First-principles data

r²SCAN run on Pt5AuZn4 (P4/mmm) finished: bulk modulus B0 = 199 GPa